LaAuSTe (R-3m) / r2SCAN+D3(BJ) / conventional cell volume (hexagonal axes, Z = 6): 674.7 Å³
Sr3TaN3 (No. 63) / HSE06 hybrid DFT / conventional cell volume (28 atoms): 562.6 Å³
Sr2Ag3AuAl6 (P-6m2) / DFT (PBEsol) / conventional cell volume (Z = 1): 236.3 Å³
ZrTiSe5S (No. 6) / rVV10 / conventional cell volume: 184.6 Å³ / number of atoms in the cell: 8
SnGeN2 (Ima2) / DFT (PBEsol) / conventional cell volume: 221.0 Å³ / number of formula units Z: 4 / volume per atom: 13.82 Å³
Tl2In2Se3 (No. 12) / r2SCAN+rVV10 / conventional cell volume (Z = 4): 855.7 Å³
LaCeCu2Si2 (No. 187) / DFT (PBEsol) / conventional cell volume: 238.9 Å³ / number of atoms in the cell: 12
In4GaN3As2 (R3m) / DFT (PBE) / conventional cell volume (hexagonal axes, 30 atoms): 596.2 Å³ / volume per atom: 19.87 Å³
Cr2HfO8 (No. 164) / r2SCAN+rVV10 / conventional cell volume (11 atoms): 150.2 Å³
Na3Ca4(PO4)3(TeO3) (No. 173) / r2SCAN meta-GGA / conventional cell volume: 685.4 Å³ / number of formula units Z: 2
Hg2STe (No. 43) / Stillinger-Weber (force field) / conventional cell volume: 929.7 Å³ / number of formula units Z: 8
Mg3TiCo4 (No. 123) / DFT (PBEsol) / conventional cell volume: 103.4 Å³ / number of formula units Z: 1
Ag2SnSe2Te (No. 36) / MACE-MPA-0 (machine-learned potential) / conventional cell volume (24 atoms): 732.9 Å³
Ca2Ni3CuP4 (No. 115) / r2SCAN meta-GGA / conventional cell volume: 146.1 Å³ / number of atoms in the cell: 10 / volume per atom: 14.61 Å³
ZnTeSe4 (P2/c) / PET-OMAD-S (machine-learned potential) / conventional cell volume (Z = 2): 320.8 Å³ / volume per atom: 26.74 Å³
KCuS (No. 62) / DFT (PBEsol) / conventional cell volume (Z = 4): 344.6 Å³ / volume per atom: 28.72 Å³
Zr2Ti2C3 (No. 12) / DFT (PBEsol) / conventional cell volume: 183.0 Å³ / number of formula units Z: 2
Zn2NI (No. 122) / r2SCAN meta-GGA / conventional cell volume (16 atoms): 313.4 Å³
CrCo (No. 62) / r2SCAN meta-GGA / conventional cell volume: 84.32 Å³ / number of atoms in the cell: 8 / volume per atom: 10.54 Å³
K2NaLiSSe (No. 25) / vdW-DF-cx / conventional cell volume: 153.0 Å³ / number of atoms in the cell: 6
BiMn2OsO8 (No. 65) / r2SCAN+U / conventional cell volume (24 atoms): 274.8 Å³
BaCaTe2S6 (No. 146) / r2SCAN meta-GGA / conventional cell volume (hexagonal axes): 884.7 Å³ / number of formula units Z: 3
K2SeBr6 (No. 225) / DFT (PBE) / conventional cell volume (36 atoms): 1227 Å³ / volume per atom: 34.09 Å³
La2FeAlO6 (R-3) / MACE-MPA-0 (machine-learned potential) / conventional cell volume (hexagonal axes, 30 atoms): 355.6 Å³ / volume per atom: 11.85 Å³
CuAlGeSe4 (No. 82) / r2SCAN+rVV10 / conventional cell volume (Z = 2): 321.2 Å³ / volume per atom: 22.94 Å³
NaOsF6 (R-3m) / HSE06 hybrid DFT / conventional cell volume (hexagonal axes, 24 atoms): 344.5 Å³
Al4C2Sn (No. 160) / DFT (PBE) / conventional cell volume (hexagonal axes, 21 atoms): 330.2 Å³ / volume per atom: 15.72 Å³
N (No. 167) / HSE06+D3 (remark: doubtful: two programs disagree under rev-vdW-DF2) / conventional cell volume (hexagonal axes, 48 atoms): 1010 Å³
MoReSe4 (No. 187) / PBE+D3(BJ) / conventional cell volume (6 atoms): 116.7 Å³ / volume per atom: 19.44 Å³
Pt5Ag3 (No. 166) / DFT (PBEsol) / conventional cell volume (hexagonal axes): 369.8 Å³ / number of atoms in the cell: 24
NaAg5Br6 (No. 12) / r2SCAN+rVV10 / conventional cell volume: 573.4 Å³ / number of atoms in the cell: 24
TiZr4In (No. 10) / HSE06 hybrid DFT / conventional cell volume (6 atoms): 131.0 Å³ / volume per atom: 21.83 Å³